Calculated properties

Crystal	Symmetry	Functional	Result
Rb$_2$TlNpS$_4$	P2/m	r²SCAN+rVV10	E(VB) − E(VB−1) in the spin channel of the valence-band maximum 0.04 eV
KScVCl6	P-31c	r²SCAN+U+rVV10	E(VB) − E(VB−1) in the spin channel of the valence-band maximum 0.00 eV; splitting between the highest spin-up and highest spin-down valence states 2.39 eV
TlCaPuBr6	P-31c	r²SCAN+rVV10	E(VB) − E(VB−1) in the spin channel of the valence-band maximum 0.00 eV; splitting between the highest spin-up and highest spin-down valence states 0.98 eV
monoclinic Sr₂CoMoO₆	No. 12	r²SCAN+U	E(VB) − E(VB−1) in the spin channel of the valence-band maximum 0.05 eV
LiRuTeO$_6$	P4$_2$nm	r2SCAN	E(VB) − E(VB−1) in the spin channel of the valence-band maximum 0.05 eV
NaRuO(AsO$_4$)	C2/c	r2SCAN	E(VB) − E(VB−1) in the spin channel of the valence-band maximum 0.00 eV
NaCeSn$_2$Cl$_8$	P$\bar{1}$	r²SCAN+U	E(VB) − E(VB−1) in the spin channel of the valence-band maximum 0.60 eV; splitting between the highest spin-up and highest spin-down valence states 0.59 eV
CsAgPuSe$_3$	Cmcm	r²SCAN+rVV10	E(VB) − E(VB−1) in the spin channel of the valence-band maximum 0.17 eV
KLi$_3$Ni$_4$F$_{12}$	Im$\bar{3}$	r²SCAN+U	E(VB) − E(VB−1) in the spin channel of the valence-band maximum 0.00 eV
K3FeNp2O9	P-3m1	r2SCAN	E(VB) − E(VB−1) in the spin channel of the valence-band maximum 0.00 eV
orthoferrite YbFeO$_3$	-	r²SCAN+U	E(VB) − E(VB−1) in the spin channel of the valence-band maximum 0.00 eV
CrZrSnO$_6$	P4$_2$nm	r²SCAN+U	E(VB) − E(VB−1) in the spin channel of the valence-band maximum 0.00 eV
KNa$_2$CrO$_4$	I222	r²SCAN+U	E(VB) − E(VB−1) in the spin channel of the valence-band maximum 2.35 eV
TlZnCrCl$_6$	P312	r²SCAN+U+rVV10	E(VB) − E(VB−1) in the spin channel of the valence-band maximum 0.00 eV
Ra$_2$PuAmO$_6$	Fm$\bar{3}$m	r2SCAN	E(VB) − E(VB−1) in the spin channel of the valence-band maximum 0.00 eV
CuZn$_2$IrO$_6$	P2$_1$/c	r2SCAN	E(VB) − E(VB−1) in the spin channel of the valence-band maximum 0.12 eV